Within r2SCAN+rVV10, At1 Gd1 S1 (Pmmn, #59) is found to have a magnetic moment of 0.00 μB/formula unit.
Within r2SCAN+SOC, Co3Cu (I4/mmm) (remark: another spin order may be lower) is found to have a magnetic moment of 5.72 μB/formula unit.
Mo1 Ni1 Ti3 (Cmcm, #63) was studied in r²SCAN, where its magnetic moment equals 0.00 μB/formula unit.
Within r²SCAN, B1 Be2 N4 P1 (I-42m, #121) is found to have a magnetic moment of 0.00 μB/formula unit.
Within r2SCAN+rVV10, β-SrCN2 (R-3m) is found to have a magnetic moment of 0.00 μB/formula unit.
Mo1 N3 Nd1 (R3c, #161) was studied in r²SCAN (remark: 4f moments left out), where its magnetic moment equals 0.00 μB/formula unit.
Within PBE, beryllium fluoride (I-43m, #217) is found to have a magnetic moment of 0.00 μB/formula unit.
Ca4PNCl2 (R-3m) was studied in r2SCAN+rVV10, where its magnetic moment equals 0.00 μB/formula unit.
Within PBEsol, Ba3 N1 Ra1 (Cmcm, #63) is found to have a magnetic moment of 0.00 μB/formula unit.
In1 S2 Ta1 (P-6m2, #187) was studied in r2SCAN+rVV10, where its magnetic moment equals 0.00 μB/formula unit.
Within r²SCAN, C27 Ho1 N27 Ti53 (P1, #1) (remark: 4f moments left out) is found to have a magnetic moment of 0.00 μB/formula unit.
Within r2SCAN+rVV10, Al6 H4 Li5 (R-3m, #166) is found to have a magnetic moment of 0.00 μB/formula unit.
Cu2TiCl6 (R-3) was studied in HSE06, where its magnetic moment equals 0.00 μB/formula unit.
Within r2SCAN+rVV10, AgHg2InTe4 (I-4) is found to have a magnetic moment of 0.00 μB/formula unit.
Within r²SCAN, In1 N3 Sc2 (P4/nmm, #129) is found to have a magnetic moment of 0.00 μB/formula unit.
Within r²SCAN, La2 O7 Sb2 (Fd-3m, #227) is found to have a magnetic moment of 0.00 μB/formula unit.
Within PBE+U, Eu1 Pt1 Sn1 (Pnma, #62) (remark: other calculations of this phase find no net moment) is found to have a magnetic moment of 7.13 μB/formula unit.
Within r2SCAN+U, F6 Sn1 Sr1 V1 (P-31c, #163) is found to have a magnetic moment of 3.00 μB/formula unit.
Within PBE, Be2 Re1 (Fd-3m, #227) is found to have a magnetic moment of 0.00 μB/formula unit.
As1 Na1 Zn1 (P4/nmm, #129) was studied in r²SCAN, where its magnetic moment equals 0.00 μB/formula unit.
Ti5C4O2 (R-3m) was studied in r²SCAN, where its magnetic moment equals 0.00 μB/formula unit.
Cr2 Mn1 O6 Sn1 (R3, #146) was studied in BEEF-vdW, where its magnetic moment equals 1.0 μB/formula unit.
Within r²SCAN, CaCoCH (P4_2/mmc, #131) is found to have a magnetic moment of 0.00 μB/formula unit.
Cu3 Mn1 (R-3m, #166) was studied in optB86b-vdW (remark: not the ground state), where its magnetic moment equals 3.71 μB/formula unit.